{"compound": "Mg4InSbTe4", "space_group": "R3m", "method": "r²SCAN", "conventional cell volume (hexagonal axes, Z = 3) [Å³]": 1027}
{"compound": "TaAl", "space_group": "Pm-3m", "method": "r²SCAN", "conventional cell volume (Z = 1) [Å³]": 32.97}
{"compound": "fct iron platinum", "method": "PBEsol", "conventional cell volume (2 atoms) [Å³]": 26.79}
{"compound": "KPo", "space_group": "No. 194", "method": "PBE", "conventional cell volume [Å³]": 186.5, "number of formula units Z": 2}
{"compound": "Zr2NiGeSi", "space_group": "No. 12", "method": "PET-OMat-S (machine-learned potential)", "conventional cell volume [Å³]": 330.5, "number of atoms in the cell": 20, "volume per atom [Å³]": 16.52}
{"compound": "GeNb2O6", "space_group": "No. 15", "method": "r²SCAN", "conventional cell volume [Å³]": 456.1, "number of formula units Z": 4, "volume per atom [Å³]": 12.67}
{"compound": "CaCuPtSi2", "space_group": "No. 119", "method": "HSE12", "conventional cell volume [Å³]": 168.1, "number of atoms in the cell": 10, "volume per atom [Å³]": 16.81}
{"compound": "SnTi2CGe2", "space_group": "No. 156", "method": "rev-vdW-DF2", "conventional cell volume [Å³]": 113.9, "number of formula units Z": 1}
{"compound": "CsZnAs", "space_group": "No. 12", "method": "r²SCAN", "conventional cell volume (Z = 4) [Å³]": 397.6}
{"compound": "Au2HfIn", "space_group": "Fm-3m", "method": "PBE", "conventional cell volume (16 atoms) [Å³]": 313.6, "volume per atom [Å³]": 19.60}
{"compound": "AuGaGe", "space_group": "No. 186", "method": "r²SCAN", "conventional cell volume (Z = 2) [Å³]": 125.6}
{"compound": "cesium trichlorocobaltate(II)", "space_group": "No. 194", "method": "MACE-MPA-0 (machine-learned potential)", "conventional cell volume [Å³]": 283.9, "number of formula units Z": 2, "volume per atom [Å³]": 28.39}
{"compound": "CeRhIn5", "space_group": "P4/mmm", "method": "r²SCAN", "conventional cell volume [Å³]": 165.3, "number of atoms in the cell": 7}
{"compound": "BAlAs2", "space_group": "No. 25", "method": "SCAN+rVV10", "conventional cell volume [Å³]": 213.9, "number of formula units Z": 3}
{"compound": "rock-salt zirconium(III) nitride", "method": "PBE", "conventional cell volume [Å³]": 97.08, "number of atoms in the cell": 8}
{"compound": "scandium oxide fluoride", "space_group": "No. 31", "method": "r²SCAN", "conventional cell volume (6 atoms) [Å³]": 66.96}
{"compound": "Ga2Cu", "space_group": "No. 123", "method": "PET-OMat-S (machine-learned potential)", "conventional cell volume [Å³]": 51.14, "number of formula units Z": 1, "volume per atom [Å³]": 17.05}
{"compound": "RbTlPdF3Br", "space_group": "No. 6", "method": "r2SCAN0", "conventional cell volume [Å³]": 157.0, "number of formula units Z": 1}
{"compound": "CuAu-type NaBi", "method": "PBEsol", "conventional cell volume [Å³]": 56.07, "number of atoms in the cell": 2, "volume per atom [Å³]": 28.03}
{"compound": "C41H35FeNP2", "space_group": "No. 1", "method": "r2SCAN+rVV10", "conventional cell volume [Å³]": 778.4, "number of formula units Z": 1, "volume per atom [Å³]": 9.730}
{"compound": "RhCu5", "space_group": "No. 155", "method": "r²SCAN", "conventional cell volume (hexagonal axes, 18 atoms) [Å³]": 215.3}
{"compound": "CaMgZn2Al", "space_group": "I-4m2", "method": "r²SCAN", "conventional cell volume (Z = 2) [Å³]": 205.9}
{"compound": "NaPSe2", "space_group": "No. 166", "method": "PET-OMat-S (machine-learned potential)", "conventional cell volume (hexagonal axes) [Å³]": 265.6, "number of atoms in the cell": 12}
{"compound": "Li2Hf3O7", "space_group": "P-1", "method": "HSE06", "conventional cell volume [Å³]": 307.9, "number of atoms in the cell": 24}